DFT results

SrCaIr4In4 in Cmmm, no. 65 was studied in PET-OMAD-S (machine-learned potential), where its volume of the unit cell equals 432.9 Å³, its number of formula units Z equals 2 and its volume per atom equals 21.64 Å³.